Calculated properties

NaMn(SCN)3·3H2O (space group P-3) | r2SCAN+rVV10 | S RMS displacement per axis at 0 K 0.065 Å
Y$_{7}$FeI$_{12}$ (space group R-3) | r2SCAN+rVV10 | principal EFG component V$_{zz}$ at the Fe site 9.42 ×10²¹ V/m² | quadrupole asymmetry parameter for iron 0.06
titanium arsenide (TiAs) (space group P6$_{3}$/mmc), neutral titanium vacancy defect, Ti-rich | r2SCAN meta-GGA | E$_{f}$ (unrelaxed) 2.50 eV | total magnetic moment change ΔM 0.0 Bohr magnetons
YFeF5 (space group C2/c) | r2SCAN+U | maximum spin moment within an atomic sphere 3.44 Bohr magnetons | mean spin splitting ⟨ΔE$_{s}$⟩ of the filled bands (topmost 1 eV) 0.001 eV | avg. spin splitting (CBM to CBM + 1 eV) 0.018 eV | total energy of the lowest non-AM ordering minus that of the lowest AM ordering 0.0 meV per magnetic atom
MgZn$_{3}$S$_{4}$ (space group I4/mmm) | r2SCAN meta-GGA | mean atomic volume 16.6 Å^3/atom
BiSeBr (space group P63mc) | r2SCAN+rVV10 shifted to the HSE06 gap | long-wavelength index of refraction 2.91 | high-frequency dielectric constant ε$_{∞}$ 8.47 | refractive index at 589 nm 3.35 | double refraction at long wavelengths 0.213 | Δn at 589 nm 0.352 | optical absorption edge at 1 μm⁻¹ (direct transitions only) 1.95 eV
Zr$_{2}$Pd$_{3}$Cu (space group P4mm) | r2SCAN meta-GGA | calculated VBM–CBM gap 0.00 eV
PuClF$_{2}$ (space group Cmcm) | r2SCAN+U | energy above hull (E$_{hull}$) 9 meV per atom | density 7.48 g cm⁻³
VPtSSe$_{3}$ (space group P3m1), at the lattice parameters of TaPtSSe$_{3}$ | r2SCAN+D3(BJ) | average DOS within approximately ±0.2 eV of the Fermi level 0.439 states/eV per atom | spin polarization P close to the Fermi level 62.59 % | maximum atom-resolved spin moment 1.411 Bohr magnetons
Sr$_{2}$Au$_{2}$In (space group P4/mbm) | r2SCAN meta-GGA | N(E$_{F}$) with SOC 0.54 per eV per atom
Zr$_{6}$FeZn$_{5}$ (space group Immm) | r2SCAN meta-GGA | C44 57.9 GPa | C55 26.0 GPa | C66 61.3 GPa
LiUO2(AsO4)·4H2O (space group P4/n), holes | r2SCAN + SOC (remark: The holes are so heavy that they may hop rather than move in bands, which the calculation assumes) | Seebeck coefficient S at T = 600 K and doping concentration 1e+18 cm⁻³ 767 μV K⁻¹ | Seebeck coefficient S at T = 600 K and doping concentration 1e+19 cm⁻³ 569 μV K⁻¹ | Seebeck coefficient S at T = 600 K and doping concentration 1e+20 cm⁻³ 370 μV K⁻¹ | Seebeck coefficient S at T = 600 K and doping concentration 1e+21 cm⁻³ 166 μV K⁻¹
CaAl2Si2 (space group P-3m1), holes | r2SCAN + SOC (remark: The undoped crystal's own electrons and holes change the coefficient by 10 μV/K or more up to 10²⁰ per cm³ at 300 K, up to 10²⁰ at 600 K and up to 10²¹ at 900 K, and the second set's often at heavier doping and lower temperature too. Those values, of which some even have their sign reversed, hang on the overlap, and on giving electrons and holes the same relaxation time. r2SCAN can close a real gap. HSE06 gives these bands no gap) | Seebeck coefficient S at T = 900 K and doping concentration 1e+18 cm⁻³ -40 μV K⁻¹ | Seebeck coefficient S at T = 900 K and doping concentration 1e+19 cm⁻³ -39 μV K⁻¹ | Seebeck coefficient S at T = 900 K and doping concentration 1e+20 cm⁻³ -27 μV K⁻¹ | Seebeck coefficient S at T = 900 K and doping concentration 1e+21 cm⁻³ 56 μV K⁻¹
BaSrNb2O6 (space group Fm-3m) | DFT (PBEsol) | lowest zone-center optical phonon frequency (negative if imaginary) 79.58 1/cm
ScRu$_{6}$Al$_{5}$ (space group Immm) | r2SCAN meta-GGA | C44 115 GPa | C55 81.4 GPa | C66 110 GPa
SrHfTe$_{3}$ (space group C2/m) | r2SCAN+rVV10 shifted to the HSE06 gap | principal refractive index at 589 nm (axis nearly normal to the ab plane) 3.39 | refractive index n$_{b}$ at 589 nm 4.36 | refractive index at 589 nm in a direction 4° from the a axis 4.67
Pb2SnI6 (space group R-3m) | vdW-DF3-opt1 | lowest zone-center optical phonon frequency (negative if imaginary) 14.11 1/cm
SrDy$_{2}$O$_{4}$ (space group Pnma) | r2SCAN meta-GGA | average self-force constant of Sr 116 N/m | average self-force constant of Dy 249 N/m | average self-force constant of O 146 N/m
cubic RbAu (110) on top of orthorhombic LaRhO$_{3}$ (001) | r2SCAN+rVV10 with HSE06 band edges | VBO (RbAu relative to LaRhO$_{3}$) 0.992 eV | CBO (RbAu relative to LaRhO$_{3}$) -0.975 eV
CsCu5Se3 (space group Pmma), (001) surface, ending in Cs over 2 Se | r2SCAN meta-GGA | change in distance of the outermost Cs atoms from the slab midplane on relaxation -0.45 Å
YPb$_{2}$ (space group Cmcm) | r2SCAN meta-GGA | width of the photon-energy range with hyperbolic dispersion 0.00 eV | average interband dielectric loss factor ε″ over the 800–2500 nm band 41
wurtzite CdTe (space group P63mc), Tb on Cd's site, in the growth that favours it most | r2SCAN+rVV10 with HSE06 band edges | formation energy in the +1 charge state with the Fermi level at the valence band maximum 0.05 eV | formation energy in the 0 charge state with the Fermi level at the valence band maximum 1.65 eV | formation energy in the -1 charge state with the Fermi level at the valence band maximum 3.86 eV
Na$_{2}$InF$_{5}$ (space group Cmcm) | r2SCAN meta-GGA | C44 17.4 GPa | C55 15.4 GPa | C66 3.7 GPa
Ta$_{2}$GaSb$_{3}$ (space group P-4m2) | G0W0@r2SCAN | inelastic lifetime τ of 2 eV electrons in the G0W0 approximation 10.0 fs | λ$_{IMFP}$ of electrons at an energy of 2 eV (G0W0) 3.04 nm | λ$_{IMFP}$ of electrons at an energy of 5 eV (G0W0) 0.9 nm | G0W0 quasiparticle lifetime of holes 2 eV below the Fermi level 10.7 fs | inelastic scattering length of holes at 2 eV in the G0W0 approximation 4.0 nm
Sc$_{4}$CoAu (space group C2/c) | r2SCAN meta-GGA | number of electrons in occupied 3d states per Sc atom 1.9 | Sc 3d-band center vs. E$_{F}$ (occupied states) -1.45 eV | number of electrons in occupied 3d states per Co atom 8.0 | Co 3d-band center vs. E$_{F}$ (occupied states) -1.92 eV | number of electrons in occupied 5d states per Au atom 9.5 | Au 5d-band center vs. E$_{F}$ (occupied states) -5.17 eV
NH$_{4}$CsI$_{2}$ (space group I4$_{1}$/amd) | r2SCAN shifted to the HSE06 gap + SOC | optical absorption edge at 1 μm⁻¹ (direct transitions only) 4.46 eV | calculated absorption onset relative to the band gap 0.03 eV | optical absorption edge at 10 μm⁻¹ (direct transitions only) 5.35 eV | linear absorption coefficient (direct transitions, 589 nm) 0.00 per μm | limiting efficiency of a 0.5-micrometre-thick solar cell based on the direct absorption spectrum 0.0 %
Rb2MnH6 (space group Fm-3m, No. 225) | r2SCAN meta-GGA | maximum spin moment within an atomic sphere 2.39 Bohr magnetons
CsBi(CO3)2 (space group C2/c) | HSE06 hybrid DFT | calculated VBM–CBM gap 5.65 eV
Sc$_{2}$AlMoO$_{6}$ (space group R3) | r2SCAN+U | energy separation to the next valence band of the same spin 0.04 eV
BaMgH$_{4}$ (space group Cmcm) | r2SCAN meta-GGA | calculated VBM–CBM gap 2.82 eV
Rb$_{2}$LiCrO$_{4}$ (space group Fddd) | r2SCAN+U | m$_{e}$* along b 9.9 m₀ | conduction-band effective mass along a 15 m₀ | m$_{e}$* along c 48 m₀
Ag2Zn8Ga (space group C2/m) | r2SCAN meta-GGA | unit cell dimension a 13.72 Å | unit-cell parameter b 3.796 Å | lattice parameter c 6.532 Å | density 8.049 g cm⁻³ | mean NN distance 2.617 Å | cell angle beta (conventional cell) 101.2 deg